PBE gives RuO2 (Fm-3m) (remark: doubtful: it includes the strain energy of another functional's geometry) an energy difference ΔE vs. the rutile-type polymorph of 207.9 meV/atom.
LDA (VWN) predicts that rutile O2Sn (#136) (input structure in space group 58, Pnnm) (remark: doubtful: it includes the strain energy of another functional's geometry) has an energy difference ΔE vs. the rutile-type polymorph of 0.02 meV/atom.